C2H5N4Cl (P21) | r2SCAN+rVV10 | C11: 22.2 GPa | C12: 17.1 GPa | C13: 10.7 GPa | C22: 32.4 GPa | C23: 8.9 GPa | C33: 17.9 GPa
Mn3Rh2Se8 (manganese rhodium selenide) (C2/m) | r²SCAN | C11: 114 GPa | C12: 36.3 GPa | C13: 20.7 GPa | C22: 117 GPa | C23: 23.4 GPa | C33: 49.2 GPa
Nb3O24P6V (P1) | r2SCAN+U | C44: 51.5 GPa | C55: 51.7 GPa | C66: 54.8 GPa | C14: -14.3 GPa | C15: -1.9 GPa | C16: -1.1 GPa
C7H4N3OTl (P-1) | r2SCAN+rVV10 | C45: -3.4 GPa | C46: 1.6 GPa | C56: 1.4 GPa